Calculated properties

We ran DFT-PBEsol on In3AlB2P3Sb3 (P31m) and found that its volume of the conventional unit cell is 278.4 Å³ and its number of formula units Z is 1.

We ran PBE0 on CsRb2AuF4 (No. 44) and found that its volume of the conventional unit cell is 366.0 Å³ and its number of formula units Z is 2.

We ran DFT-PBEsol on RbLiPtF6 (P-31c) and found that its volume of the conventional unit cell (18 atoms) is 298.2 Å³.

We ran AM05 on Magnéli phase V5O9 and found that its volume of the conventional unit cell is 275.0 Å³, its number of atoms in the cell is 28 and its volume per atom is 9.820 Å³.

When NdIr2 (Fd-3m) is calculated with DFT (r2SCAN), the volume of the conventional unit cell is 447.4 Å³, the number of atoms in the cell is 24 and the volume per atom is 18.64 Å³.

We ran DFT (r2SCAN) on Li3AlF6 (R3) and found that its volume of the conventional unit cell (hexagonal axes) is 275.4 Å³ and its number of formula units Z is 3.

We ran PET-OMat-S (machine-learned potential) on TiCo4Al3 (No. 139) and found that its volume of the conventional unit cell (16 atoms) is 191.3 Å³ and its volume per atom is 11.96 Å³.

We ran DFT (r2SCAN) on Lu3InC (No. 221) and found that its volume of the conventional unit cell (Z = 1) is 108.3 Å³.

When Pd7InSb2As2 (No. 12) is calculated with r2SCAN+D3(BJ)-ATM, the volume of the conventional unit cell (Z = 2) is 459.2 Å³ and the volume per atom is 19.13 Å³.

When HfTi2VO8 (No. 6) is calculated with DFT (r2SCAN), the volume of the conventional unit cell is 129.8 Å³ and the number of formula units Z is 1.

When In3AlPAs3 (No. 160) is calculated with HISS, the volume of the conventional unit cell (hexagonal axes) is 620.0 Å³ and the number of formula units Z is 3.

When Ti2FeC (I4mm) is calculated with DFT-PBE, the volume of the conventional unit cell is 96.00 Å³ and the number of atoms in the cell is 8.

When AsSBr (No. 14) is calculated with HSE06+D3, the volume of the conventional unit cell is 297.1 Å³ and the number of formula units Z is 4.

When Li3MgIn4 (No. 115) is calculated with PET-OMAD-S (machine-learned potential), the volume of the conventional unit cell is 167.0 Å³ and the number of formula units Z is 1.

When PdNiIn3 (No. 156) is calculated with DFT-PBE, the volume of the conventional unit cell is 98.54 Å³, the number of atoms in the cell is 5 and the volume per atom is 19.71 Å³.

We ran r2SCAN+rVV10 on HfZr2Se6 (No. 164) and found that its volume of the conventional unit cell (Z = 1) is 229.7 Å³.